Simulation summary

Calculations on Mn2In2Al (Cmce) with GGA-PBE yield a unit-cell volume of 698.8 Å³, a number of atoms in the cell of 40 and a volume per atom of 17.47 Å³.
Calculations on La3GeS6 (Cmc21) with r2SCAN+rVV10 yield a unit cell volume of 1054 Å³ and a number of atoms in the cell of 40.
With r2SCAN+U, we obtain for MnVO3 (Pnma) a cell volume V (20 atoms) of 243.4 Å³ and a volume per atom of 12.17 Å³.
Calculations on HfZrPd4 (Cmmm) with HSE yield a cell volume V of 204.1 Å³, a number of formula units Z of 2 and a volume per atom of 17.01 Å³.
Calculations on U2Fe2Sn (P4/mbm) with r²SCAN yield a conventional cell volume (Z = 2) of 190.6 Å³ and a volume per atom of 19.06 Å³.
With r2SCAN+rVV10, we obtain for SiN2O7 (P-1) a conventional cell volume (40 atoms) of 519.6 Å³.
With GFN1-xTB (tight binding), we obtain for InGa3As4 (R3m) a unit-cell volume (hexagonal axes) of 584.1 Å³ and a number of formula units Z of 3.
Calculations on BaMgSi (Pnma) with MACE-MPA-0 (machine-learned potential) yield a unit-cell volume (12 atoms) of 337.4 Å³.
With r²SCAN, we obtain for ZrIr2 (I41/amd) a unit cell volume (Z = 8) of 388.7 Å³.
Calculations on La3NiSnO8 (Cmcm) with PBE+U yield a conventional cell volume (Z = 4) of 788.3 Å³.
Calculations on CsKSnF6 (P3m1) with LDA yield a unit-cell volume of 143.2 Å³, a number of formula units Z of 1 and a volume per atom of 15.91 Å³.
With vdW-DF2, we obtain for WAlO4 (Cmmm) a volume of the conventional unit cell (12 atoms) of 128.2 Å³.
With r²SCAN, we obtain for CsHf24Sb20Te8 (P-6m2) a cell volume V of 1561 Å³, a number of formula units Z of 1 and a volume per atom of 29.45 Å³.
Calculations on NaAlS2 (R-3m) with MACE-MPA-0 (machine-learned potential) yield a volume of the conventional unit cell (hexagonal axes, 12 atoms) of 219.2 Å³ and a volume per atom of 18.26 Å³.
With rVV10, we obtain for silicon monotelluride (C2) a unit cell volume (8 atoms) of 250.3 Å³.
Calculations on Nb6V (R-3) with GFN1-xTB (tight binding) yield a unit cell volume (hexagonal axes) of 364.4 Å³, a number of formula units Z of 3 and a volume per atom of 17.35 Å³.
Calculations on Sr2Mg4Bi3Sb (Amm2) with GGA-PBEsol yield a conventional cell volume (20 atoms) of 595.2 Å³.
With HSE, we obtain for MgHg2SSe2 (Cmc21) a unit cell volume (24 atoms) of 650.1 Å³ and a volume per atom of 27.09 Å³.
With r²SCAN, we obtain for Sc3BiSe4S2 (P21/m) a volume of the conventional unit cell (Z = 2) of 462.9 Å³ and a volume per atom of 23.14 Å³.
With rVV10, we obtain for BiPS2I2 (Pm) a unit cell volume (Z = 1) of 191.7 Å³.
With r²SCAN, we obtain for ZnBe2S3 (P61) a unit-cell volume of 577.1 Å³, a number of formula units Z of 6 and a volume per atom of 16.03 Å³.
With r²SCAN, we obtain for Sc2Co2Ru2SnSb (P4mm) a unit cell volume of 123.8 Å³ and a number of atoms in the cell of 8.
With r²SCAN, we obtain for LHO (C2/m) a unit cell volume (Z = 2) of 394.8 Å³.
With PET-OMAD-S (machine-learned potential), we obtain for HfRuIrAl (F-43m) a cell volume (16 atoms) of 240.7 Å³ and a volume per atom of 15.05 Å³.